First-principles data

Compound & Space group & Method & Result \\
\hline
Cu$_6$CaSb$_4$ & P$\bar{6}$ & r²SCAN & bandgap calculated with spin–orbit coupling (SOC) 0.00 eV \\
Cu$_4$Si$_4$As$_4$SeS$_3$ & R3m & HSE & bandgap calculated with spin–orbit coupling (SOC) 0.85 eV; density ρ 4.44 g/cm^3; decomposition energy ΔE$_d$ (compound minus competing phases) 8 meV atom⁻¹ \\